Calculated properties

HSE06 run on Cu2In2S3Te (C2), at 3 GPa finished: longest In bond length in the first coordination shell = 2.717 Å, ΔV/V = -4.528 %